Simulation summary

Crystal & Symmetry & Theory & Volume of the unit cell (8 atoms) [Å³] & Volume per atom [Å³] \\
\hline
Y$_2$CoS & P2$_1$/m & DFT-PBEsol & 162.0 & 20.25 \\